| compound | symmetry | case | theory | remark | formation energy [eV/atom] | expt. |
|---|---|---|---|---|---|---|
| Ba1 Bi2 Rh1 | Cmcm | - | r2SCAN+rVV10 | - | -0.68 | - |
| C1 O5 Sb1 Ti1 | C2/m | - | r2SCAN+U+rVV10 | - | -1.99 | - |
| Ag5 Pd2 Pt1 | Immm | - | r2SCAN | - | 0.01 | - |
| Pt4 Sc3 Si4 | Immm | - | r2SCAN | - | -1.15 | - |
| Os2 Ru1 | Cmcm | - | r2SCAN | - | -0.01 | - |
| Ni5 Si2 Y2 | P4/mmm | - | vdW-DF-cx | - | -0.61 | - |
| Na2 Ni1 O4 Ti1 | P2/m | - | r2SCAN | - | -2.27 | - |
| ordered Ba2Si0.5Ge0.5Te2Se2 | Pm | - | vdW-DF-cx | doubtful: it includes the strain energy of another functional's geometry | -1.21 | - |
| Ta4WS8 | P63/mmc | - | r2SCAN | - | -1.13 | - |
| germanium monoarsenide | R-3m | - | r2SCAN+rVV10 | - | -0.03 | - |
| Ge3 O12 Sb4 | I-43d | - | r2SCAN | - | -1.59 | - |
| D022 TiAl3 | I4/mmm | - | BEEF-vdW, with its ensemble's spread | - | -0.41 | formation enthalpy = -142.3 kJ/mol, or -0.3687 eV/atom (γ) |
| Ru1 Ta3 | Fm-3m | - | PET-OMAD-S (machine-learned potential) | - | -0.20 | - |
| Ag4 Ca1 P2 | P4_2/mnm | - | PBEsol | - | -0.33 | - |
| Ca1 Lu2 O4 | Pnma | - | r2SCAN+rVV10 | - | -3.71 | - |
| Br6 Ca1 Th1 | Pmma | - | r2SCAN+rVV10 | - | -2.06 | - |
| Ge1 Pb3 S4 | R-3m | - | BEEF-vdW | - | -0.52 | - |
| Ag1 Cl5 Cs1 Pu1 | C2/c | - | r2SCAN+U | - | -1.95 | - |
| YFe2Si2 | I4/mmm | - | r2SCAN | - | -0.58 | - |
| Cu6 Mn1 Zn1 | P-6m2 | - | r2SCAN | - | -0.03 | - |
| Ca2PdH4 | I4/mmm | - | vdW-DF-cx | - | -0.67 | - |
| Ca1 Cu3 Ge4 O12 | Im-3 | - | r2SCAN | - | -1.65 | - |
| Ca1 La2 O1 Sn1 | P4/mmm | - | r2SCAN+rVV10 | - | -1.70 | - |
| PoGa2S4 | I4/m | - | r2SCAN+D3(BJ) | doubtful: it includes the strain energy of another functional's geometry | -0.68 | - |
| Ba1 Br5 La1 | C2/c | - | r2SCAN+rVV10 | - | -2.40 | - |
| Cr6 Er1 Ge6 | Amm2 | - | r2SCAN | - | -0.19 | - |
| Cu2 La4 Pd5 | P2/m | - | r2SCAN | - | -0.69 | - |
| Ag3 Ga3 Sn1 | P6_3/mmc | - | r2SCAN | - | 0.11 | - |
| BaTiSnO5 | Pbam | no spin | r2SCAN | - | -2.74 | - |
| Cu1 Pd3 Pt1 | P2_1/m | - | r2SCAN | - | -0.03 | - |
| Ga2 Ge2 Y5 | Cm | - | r2SCAN | - | -0.83 | - |
| HfZrMoAu | P4mm | - | optB86b-vdW | - | -0.38 | - |